Computed values

Within r2SCAN+rVV10, a film of monoclinic BiO2(100) on monoclinic InGa3N4(010) [wurtzite (11-20)] is found to have an interfacial work of separation of 1.13 J m⁻², a shortest film–substrate distance of 1.99 Å and an interface dipole of -1.20 eV.

a film of tetragonal AlInP2(112) [zincblende (110)] on rhombohedral CdCN2(11-20) was studied in r2SCAN+rVV10, where its interfacial work of separation equals 1.29 J m⁻², its shortest film–substrate distance equals 1.91 Å and its interface dipole equals 1.05 eV.

Within r2SCAN+rVV10, a film of cubic Si(100) on tetragonal Sr4As2O(001) is found to have an interfacial work of separation of 1.20 J m⁻², a shortest film–substrate distance of 2.37 Å and an interface dipole of 1.94 eV.

Within r2SCAN+rVV10, a film of cubic InP(110) on PuBr3-type DyCl3(010) is found to have an interfacial work of separation of 0.183 J m⁻², a shortest film–substrate distance of 3.45 Å and an interface dipole of 0.198 eV.